Simulation summary

Calculations on MnAm2SbO7 [Imma] with r²SCAN+U yield a conventional cell volume of 566.7 Å³ and a number of atoms in the cell of 44.